Task: estimate the a relaxation time of 10 fs in r2SCAN with spin-orbit coupling result for Bi2Sb2Te3 in R-3m (temperature: 300, doping: 20).
Answer: peak thermoelectric power factor (PF) for electrons at 300 K with a constant relaxation time of 10 fs 31.0 μW/(cm K²) and power factor S²σ at optimal hole doping at 300 K for a relaxation time of 10 fs 10.3 μW/(cm K²)

Task: estimate the a relaxation time of 10 fs in r2SCAN result for Cu1 P1 S4 Zn1 in I-4 (temperature: 300, doping: 19).
Answer: peak thermoelectric power factor (PF) for electrons at 300 K with a constant relaxation time of 10 fs 13.8 μW/(cm K²) and power factor S²σ at optimal hole doping at 300 K for a relaxation time of 10 fs 10.3 μW/(cm K²)

Task: estimate the a relaxation time of 10 fs in r2SCAN with spin-orbit coupling result for Zn2Si2As3P in Fmm2 (temperature: 300, doping: 18).
Answer: peak thermoelectric power factor (PF) for electrons at 300 K with a constant relaxation time of 10 fs 9.1 μW/(cm K²) and power factor S²σ at optimal hole doping at 300 K for a relaxation time of 10 fs 5.8 μW/(cm K²)

Task: estimate the a relaxation time of 10 fs in r2SCAN result for Ge1 Pb1 Te2 in R3m (temperature: 300, doping: 19).
Answer: peak thermoelectric power factor (PF) for electrons at 300 K with a constant relaxation time of 10 fs 41.0 μW/(cm K²) and power factor S²σ at optimal hole doping at 300 K for a relaxation time of 10 fs 31.1 μW/(cm K²)